| Compound | Symmetry | Functional | Frohlich coupling (hole) | Frohlich coupling (electron) |
|---|---|---|---|---|
| SrSi6N8 | Imm2 | r2SCAN | 3.7 | 3.8 |